r2SCAN+rVV10 gives Ba2AgAlS4 [P21/c, no. 14] (at 300 K) a frequency below which phonons contribute 50% of κL in 100 nm grains of 36 cm^-1 and a frequency below which phonons contribute 90% of κL in 100 nm grains of 180 cm^-1. LAK gives cubic perovskite TlMnCl3 a C33 of 67.6 GPa, a C44 of 17.9 GPa and a C66 of 17.9 GPa.